crystal & symmetry & theory & site magnetic moment (max.) [μ_B] & magnetization [T] & energy change from FM to the most stable non-FM ordering [meV per magnetic atom] \\
\hline
perovskite potassium vanadium trifluoride & Pm-3m & PBE0 & 2.27 & 0.00 & -34 \\